Simulation summary

Crystal & Symmetry & Functional & Result \\
\hline
Tl2O & R-3m & PBE & conventional cell volume (hexagonal axes) 454.1 Å³; number of formula units Z 6 \\
BaPd2Ga & R-3m & r²SCAN & conventional cell volume (hexagonal axes, Z = 3) 283.9 Å³ \\
Ru2RhGe3 & P212121 & r²SCAN & conventional cell volume 346.3 Å³; number of formula units Z 4; volume per atom 14.43 Å³ \\
TaWCo6 & P-6m2 & PET-OMat-S (machine-learned potential) & conventional cell volume 94.00 Å³; number of atoms in the cell 8 \\
Ga3AlN3As & P3m1 & MACE-MPA-0 (machine-learned potential) & conventional cell volume (8 atoms) 109.3 Å³; volume per atom 13.67 Å³ \\
ScZr4Cu & P4/mmm & PET-OMat-S (machine-learned potential) & conventional cell volume (6 atoms) 128.7 Å³ \\
Hf2Ti3N5 & C2/m & SevenNet-0 (machine-learned potential) & conventional cell volume (20 atoms) 210.8 Å³; volume per atom 10.54 Å³ \\
face-centered cubic Mo & - & MACE-MPA-0 (machine-learned potential) & conventional cell volume 65.27 Å³; number of atoms in the cell 4 \\
YAuO2 & R-3m & MACE-MPA-0 (machine-learned potential) & conventional cell volume (hexagonal axes) 205.0 Å³; number of formula units Z 3 \\
Ta3Al4 & Immm & r²SCAN & conventional cell volume 228.4 Å³; number of formula units Z 2; volume per atom 16.31 Å³ \\
Nb3B2 & P4/mbm & PET-MAD-S 1.6 (machine-learned potential) & conventional cell volume 127.2 Å³; number of formula units Z 2; volume per atom 12.72 Å³ \\
Ca2Pd6As & C2/m & r²SCAN & conventional cell volume (18 atoms) 324.2 Å³; volume per atom 18.01 Å³ \\
Co3Si6H & R-3m & r²SCAN & conventional cell volume (hexagonal axes) 774.6 Å³; number of formula units Z 6 \\
NiV(BO3)2 & P-1 & r2SCAN+U & conventional cell volume 87.70 Å³; number of formula units Z 1 \\
C2GeSi7 & R3m & GFN1-xTB (tight binding) & conventional cell volume (hexagonal axes) 528.2 Å³; number of atoms in the cell 30 \\
Y7Ni22 & Fm-3m & r²SCAN & conventional cell volume (116 atoms) 1668 Å³ \\
NaPb2BiCl8 & P2/m & r2SCAN+rVV10 & conventional cell volume 358.3 Å³; number of atoms in the cell 12 \\
Ag3Au2Sn & Fddd & PBEsol & conventional cell volume 849.1 Å³; number of formula units Z 8 \\
Ti5NbC3 & C2/m & r²SCAN & conventional cell volume (Z = 4) 479.9 Å³; volume per atom 13.33 Å³ \\
Ca7Ce8Re8AuH48 & R3m & r²SCAN & conventional cell volume (hexagonal axes) 2357 Å³; number of atoms in the cell 216 \\
spinel ZnGa2O4 & - & WC & conventional cell volume 588.1 Å³; number of formula units Z 8 \\
Y3Sc4N7 & C2/m & PBE & conventional cell volume (Z = 2) 361.7 Å³ \\
Ba12Cl5F19 & P-62m & r²SCAN & conventional cell volume (Z = 1) 732.2 Å³ \\
CuNiSn4 & P4/mmm & LDA & conventional cell volume (6 atoms) 121.4 Å³ \\